DFT results

VCo3 [P6_3/mmc] / optB88-vdW / unit cell volume: 258.0 Å³ / number of formula units Z: 6
wurtzite CdS [P6_3mc] / Stillinger-Weber (force field) / unit cell volume (4 atoms): 99.33 Å³ / volume per atom: 24.83 Å³
ZrTeFI [Pm] / r2SCAN+D3(BJ) / unit cell volume: 201.8 Å³ / number of atoms in the cell: 8
CoPt5GeSi5 [Pm] / DFT (PBE) / unit cell volume: 173.5 Å³ / number of formula units Z: 1 / volume per atom: 14.46 Å³